Calculated properties

Calculations on YTaBr3Cl5 (#1) with SevenNet-l3i5+D3(BJ) (machine-learned potential) yield a unit-cell volume of 304.3 Å³ and a number of atoms in the cell of 10. With PET-MAD-S 1.6 (machine-learned potential), we obtain for the zirconium nitride Zr4N3 (#12) a unit-cell volume (14 atoms) of 196.3 Å³.